Computed values

Calculations on monoclinic LiEuLuSe₃ in No. 12 with r²SCAN yield a Eu 5d contribution to N(E_F) in states per eV per Eu atom of 0.009, a Eu 4f contribution to N(E_F) in states per eV per Eu atom of 0.95, a Lu 5d contribution to N(E_F) in states per eV per Lu atom of 0.008, a Lu 4f contribution to N(E_F) in states per eV per Lu atom of 0.00 and a Se 4p contribution to N(E_F) in states per eV per Se atom of 0.005.

With HSE, we obtain for Rb-site Ba in monoclinic RbBe₂P₃O₁₀ in No. 15 an ε(+1/−1) − E_v of 5.56 eV and an E_c − ε(+1/−1) of 2.04 eV.